When W2Mn3Au (P63/mmc) is calculated with HSE06, the computed bandgap energy is 0.0 eV.
We ran r²SCAN+SOC on SrZn2AgGa (I4mm) (on the lattice of SrZn2InGa) and found that its computed bandgap energy is 0.0 eV.